First-principles data

Calculations on F at the S position in triclinic Rb3Pr3P4S16 [P-1, no. 2] (2i site, fractional coordinates 0.27, 0.08, 0.7, growth regime where this defect forms most readily) with r2SCAN+rVV10 with HSE06 band edges yield a formation energy E_f of the defect with charge +1 for a Fermi level at the top of the valence band of -0.21 eV, a formation energy E_f of the defect with charge 0 for a Fermi level at the top of the valence band of 1.71 eV and a formation energy E_f of the defect with charge -1 for a Fermi level at the top of the valence band of 3.08 eV. With r2SCAN with HSE06 band edges, we obtain for a Ca self-interstitial in orthorhombic CaLu2O4 [Pnma, no. 62] (optimal growth conditions for forming the defect) (remark: further charges may be stable) a formation energy E_f of the defect with charge +2 for a Fermi level at the top of the valence band of -2.84 eV.